First-principles data

compound & symmetry & method & lowest optical phonon at the zone centre (negative if imaginary) [cm⁻¹] \\
\hline
tungsten sulfide tetrachloride (WSCl$_4$) & P$\bar{1}$ & r²SCAN+D3(BJ) & 42.97 \\
Ti2Ta5Mo & I4/mmm & PET-OMAD-S (machine-learned potential) & 48.30 \\
NiCu5 & P2/m & DFT (r2SCAN) & 102.5 \\
zirconium mononitride (ZrN) & P$\bar{6}$2m & PET-OMAD-S (machine-learned potential) & 165.8 \\